Ag5Au (Cmmm) by DFT-r2SCAN => colour CIELAB (L*) 98, colour CIELAB (a*) -3, colour CIELAB (b*) 8, colour CIELAB (C*) 9
ScYTe₃ (Fddd) by r²SCAN+rVV10 => density 5.38 g/cm³, energy above competing phases 17 meV/atom, cohesive energy 4.76 eV/atom
Er4OsBr4 (C2/c) by DFT-HSE06 (remark: 4f levels left out) => calculated least direct gap 1.35 eV, calculated band gap with spin-orbit coupling 1.17 eV, calculated least direct gap with spin-orbit coupling 1.21 eV
C₂₀H₂₀CdN₂O₈ (P1̄) by r²SCAN+rVV10 shifted to the HSE06 gap => calculated onset above band gap 1.08 eV, onset of direct absorption at 10 per μm 4.41 eV, direct absorption at 589 nm 0.00 per μm, efficiency of an ideal solar cell 0.5 μm thick by direct absorption 2.1 %
In2V2O7 (Cm), neutral O vacancy, site 4b at 0.23 0.33 0.21, O-rich by r²SCAN+U => change of net moment 0.0 μB
ZnCd₃S₄ (P4̄3m), fluorine incorporated on the sulfur sublattice, under the most favorable growth conditions for the defect by r²SCAN with HSE06 band edges => formation energy with Fermi level in mid gap 0.28 eV
(001) Ga₇BN₈ surface (Cm), N termination above Ga₂N, from the bulk band edges by DFT-r2SCAN => surface electron affinity 3.2 eV
AcZn₃Cs₂F₁₂ (R3̄m) by DFT-r2SCAN => site moments (Zn) 0.12 μB